Computed values

Q: What does r²SCAN+U+rVV10 give for RbHgMnCl5 [C2/c]?
A: The electron band mass is 0.75 mₑ.

Task: estimate the PET-MAD-S 1.6 (machine-learned potential) result for SrMgPtGe₂ [#119] (+2.25% biaxial strain parallel to (001)).
Answer: lowest Γ-point phonon frequency excluding acoustic modes (imaginary reported as negative) 48.81 cm-1

Q: What does r²SCAN+U give for LiIn₂NpBr₆ [#14]?
A: The mean Bader basin volume V_Bader of Li is 4.1 Å³, the mean Bader basin volume V_Bader of In is 31.6 Å³, the mean Bader basin volume V_Bader of Np is 21.9 Å³ and the mean Bader basin volume V_Bader of Br is 39.2 Å³.

Task: estimate the DD-RSH-CAM result for interstitial H in In2Si2O7 [C2/m].
Answer: trap level E_t − E_v (+/-) 6.10 eV and trap depth E_c − E_t (+/-) 0.42 eV

Q: What does r2SCAN give for Ca2ZnP2 [Cmc21] (at 300 K)?
A: The lattice contribution to the thermal conductivity is 2.9 W/(m·K), the lattice contribution to thermal conductivity in the isotopically pure limit is 3.0 W/(m·K), the κ_L at 100 nm grain size is 2.1 W/(m·K), the lattice component of thermal diffusivity is 1.7 mm²/s, the C_V is 1.74 MJ/(m³ K) and the anharmonic phonon line width in % of frequency (heat-capacity-weighted average) is 2.0.

Q: What does r2SCAN give for RuO₂F₂ [#92]?
A: The ε_2 at 0.5 eV excluding the intraband (Drude) term is 69, the ε_2 at 0.75 eV excluding the intraband (Drude) term is 35, the ε_2 at 1 eV excluding the intraband (Drude) term is 22, the ε_2 at 1.25 eV excluding the intraband (Drude) term is 12, the ε_2 at 1.5 eV excluding the intraband (Drude) term is 10 and the ε_2 at 2 eV excluding the intraband (Drude) term is 6.0.

Q: What does r²SCAN+U and HSE06 give for CoTeO3 [Pnma]?
A: The ω_LO,max is 733 cm-1.

Q: What does r2SCAN give for YbBiO₄ [#13]?
A: The n-type DOS effective mass is 0.33 mₑ, the effective DOS N_c (T = 300 K) is 4.7e+18 cm^-3, the gap to the next-higher conduction band in the same spin channel is 0.21 eV, the m_h is 4.9 mₑ, the DOS effective mass m*_DOS (holes) is 7.8 mₑ and the VB effective density of states at room temperature is 5.5e+20 cm^-3.